First-principles data

Crystal, Space group, Method, Remark, Total spin moment [μB/formula unit]
VCu₈, No. 139, WC, not the ground state, 2.45
FrCrS₂, No. 166, hybrid DFT (HSE06), another spin order may be lower, 3.0
ZrRh₆Zn, No. 123, DFT (r2SCAN), -, 0.00
ZrNb₂SnH₆, No. 139, DFT (r2SCAN), -, 0.00
CdAlSbTe, Pca21, DFT (r2SCAN), -, 0.00
vanadium(III) oxide hydroxide (VO(OH)), No. 33, r²SCAN+rVV10, -, 2.0
ScGa2CrO6, R3, DFT (r2SCAN), another spin order may be lower, 3.0
Ag₂BeSnTe₄, No. 121, r²SCAN+rVV10, -, 0.00
radium carbonate (RaCO₃), No. 186, DFT (r2SCAN), -, 0.00
Ni₂Pt, No. 123, DFT (r2SCAN), the magnetic order is undecided, 1.8
Y₃Zr₂Si₃, No. 193, DFT (PBE), -, 0.00
Ti₃MoGe₄Sb₄, No. 12, DFT (r2SCAN), -, 0.00
Zr₂GeSeS₄, No. 156, hybrid DFT (HSE06), -, 0.00
CsCoUSe₃, No. 11, r²SCAN+rVV10, -, 0.00
Cu₂MnVS₄, No. 6, DFT (r2SCAN), -, 0.00
NaAgFe2Se4, Cm, r²SCAN+rVV10, -, 0.00